DFT (r2SCAN) predicts that monoclinic Pd4BiSb [C2/m] has a product of resistivity and electron mean free path along the least favourable axis of 12.4 ×10⁻¹⁶ Ω m².
DFT (r2SCAN) predicts that orthorhombic LaAgSi [Immm] has a product of resistivity and electron mean free path along the least favourable axis of 74.6 ×10⁻¹⁶ Ω m².
DFT (r2SCAN) gives monoclinic Ba2Pd2Al3 [C2/m] a product of resistivity and electron mean free path along the least favourable axis of 30.1 ×10⁻¹⁶ Ω m².
DFT (r2SCAN) gives InNbS2 [P-6m2] a product of resistivity and electron mean free path along the least favourable axis of 45.2 ×10⁻¹⁶ Ω m².
DFT (r2SCAN) gives rhombohedral V2Co3Ga2 [R-3m] a product of resistivity and electron mean free path along the least favourable axis of 22.6 ×10⁻¹⁶ Ω m² and a transport spin polarisation of -18 %.
DFT (r2SCAN) gives rhombohedral CsAgRu2O8 [R-3] a product of resistivity and electron mean free path along the least favourable axis of 127 ×10⁻¹⁶ Ω m² and a transport spin polarisation of 100 %.
DFT (r2SCAN) predicts that Li4Tl3Sn [I4/mmm] has a product of resistivity and electron mean free path along the least favourable axis of 16.5 ×10⁻¹⁶ Ω m².
DFT (r2SCAN) predicts that monoclinic YMg9Cu3 [C2/m] has a product of resistivity and electron mean free path along the least favourable axis of 15.0 ×10⁻¹⁶ Ω m².
DFT (r2SCAN) gives tetragonal LaIrPtGe2 [P4/nmm] a product of resistivity and electron mean free path along the least favourable axis of 84.1 ×10⁻¹⁶ Ω m².
DFT (r2SCAN) gives monoclinic Ti3Ni2Pt2As4 [Pm] a product of resistivity and electron mean free path along the least favourable axis of 138 ×10⁻¹⁶ Ω m².
DFT (r2SCAN) predicts that tetragonal YCu2F8 [I422] has a product of resistivity and electron mean free path along the least favourable axis of 82.7 ×10⁻¹⁶ Ω m² and a transport spin polarisation of 100 %.
DFT (r2SCAN) predicts that monoclinic Ag2Zn6Al [C2/c] has a product of resistivity and electron mean free path along the least favourable axis of 20.0 ×10⁻¹⁶ Ω m².